First-principles data

At the SCAN level, SiGe in P63/mmc shows a unit cell volume (4 atoms) of 70.96 Å³. At the GGA-PBEsol level, In2GaAl2As5 in Cm, #8 shows a unit cell volume of 496.0 Å³ and a number of formula units Z of 2. At the r²SCAN level, Er2AlSi3 in Pnma, #62 shows a unit cell volume (24 atoms) of 468.2 Å³. According to GGA-PBEsol, PtCoGeSi in P4mm, #99 has a unit cell volume of 53.66 Å³ and a number of atoms in the cell of 4. At the r2SCAN+rVV10 level, EuBe2N2 in I4/mcm, #140 shows a unit cell volume (Z = 4) of 225.6 Å³. At the EAM (force field) level, aluminum in Fm-3m, #225 shows a unit cell volume of 65.55 Å³ and a number of atoms in the cell of 4. According to GGA-PBE, SrNiPt2Al2 in Cmmm, #65 has a unit cell volume of 212.3 Å³ and a number of formula units Z of 2. At the r2SCAN+D3(BJ) level, CN2OS2 in P212121, #19 (remark: doubtful) shows a unit cell volume (24 atoms) of 418.7 Å³.